Simulation summary

1. InGaSbAs (space group Pmm2, no. 25): GGA-PBEsol conventional cell volume 340.5 Å³, number of formula units Z 3, volume per atom 28.38 Å³
2. Y<sub>2</sub>FeCo<sub>2</sub> (space group Immm, no. 71): r²SCAN conventional cell volume 180.8 Å³, number of atoms in the cell 10
3. CrMn<sub>2</sub>Ga (space group Fm-3m, no. 225): SOGGA (remark: doubtful) unit-cell volume 180.5 Å³, number of formula units Z 4
4. MgZr<sub>4</sub>Cu (space group P4/mmm, no. 123): r²SCAN unit cell volume (6 atoms) 127.8 Å³
5. K<sub>2</sub>Li<sub>2</sub>Ba<sub>4</sub>Ag<sub>4</sub>Po<sub>3</sub>Te<sub>9</sub> (space group Imm2, no. 44): r2SCAN+rVV10 conventional cell volume (48 atoms) 1504 Å³
6. Pt$_6$YTb (space group Fm-3m, no. 225): r2SCAN+rVV10 volume of the conventional unit cell (Z = 4) 544.6 Å³
7. Ga<sub>2</sub>Se<sub>3</sub> (space group R-3m, no. 166): DFT-LDA unit cell volume (hexagonal axes, 15 atoms) 307.1 Å³, volume per atom 20.48 Å³
8. Ba<sub>2</sub>AgAsSe (space group P6<sub>3</sub>/mmc, no. 194): r2SCAN+rVV10 unit cell volume 307.3 Å³, number of formula units Z 2
9. SrCaIr<sub>4</sub>Ge<sub>4</sub> (space group Cmmm, no. 65): HSE volume of the unit cell 366.8 Å³, number of formula units Z 2, volume per atom 18.34 Å³
10. SrFePb<sub>2</sub>S<sub>6</sub> (space group I-42m, no. 121): GGA-PBEsol unit cell volume 510.3 Å³, number of atoms in the cell 20
11. Sb<sub>2</sub>O<sub>3</sub> (space group P2<sub>1</sub>/m, no. 11): r2SCAN+rVV10 cell volume V 178.0 Å³, number of formula units Z 2
12. ZrCo<sub>2</sub> (space group Fd-3m, no. 227): GGA-PBEsol cell volume (24 atoms) 314.2 Å³, volume per atom 13.09 Å³